DFT results

Calculations on Mo8Ni in #139 with EAM (force field) yield a unit cell volume (18 atoms) of 275.7 Å³ and a volume per atom of 15.31 Å³. With DFT-HSE06, we obtain for CdGa4O7 in #15 a unit-cell volume (48 atoms) of 639.8 Å³ and a volume per atom of 13.33 Å³. With DFT-r2SCAN, we obtain for Si2Te3 in #15 a unit-cell volume (20 atoms) of 709.8 Å³ and a volume per atom of 35.49 Å³. Calculations on PdAg in Pmmn with DFT-r2SCAN yield a volume of the unit cell (Z = 2) of 64.00 Å³. Calculations on C15 HfW2 in Fd-3m with DFT-PBEsol yield a volume of the conventional unit cell of 429.1 Å³, a number of formula units Z of 8 and a volume per atom of 17.88 Å³. With DFT-HSE06, we obtain for SrCoO6Br in P312 a unit cell volume of 110.5 Å³ and a number of formula units Z of 1. Calculations on YZrB4 in #191 with OFR2 yield a unit cell volume (Z = 1) of 66.41 Å³. With PET-MAD-S 1.6 (machine-learned potential), we obtain for Rh2CuAl4 in #123 a conventional cell volume of 102.1 Å³, a number of formula units Z of 1 and a volume per atom of 14.59 Å³. Calculations on Mg2Hg2STe3 in Cm with DFT-PBEsol yield a conventional cell volume of 502.0 Å³ and a number of formula units Z of 2. Calculations on hexagonal ErInO3 with DFT-r2SCAN yield a volume of the unit cell of 410.4 Å³ and a number of formula units Z of 6. Calculations on Na6GeSe in P-6m2 with DFT (LDA) yield a cell volume V (8 atoms) of 202.1 Å³. Calculations on Sr3MnTi2O9 in #164 with r2SCAN+U yield a unit cell volume (15 atoms) of 174.0 Å³. Calculations on PuPdIn in #194 with DFT-r2SCAN yield a unit cell volume (Z = 2) of 126.5 Å³. With DFT-r2SCAN, we obtain for YSi2NbO8 in #119 a unit cell volume of 265.3 Å³ and a number of atoms in the cell of 24. Calculations on SbOF in #76 with DFT-r2SCAN yield a conventional cell volume of 212.4 Å³ and a number of atoms in the cell of 12. Calculations on Ag3Hf2F14 in P-1 with DFT-r2SCAN yield a unit-cell volume of 280.6 Å³, a number of formula units Z of 1 and a volume per atom of 14.77 Å³.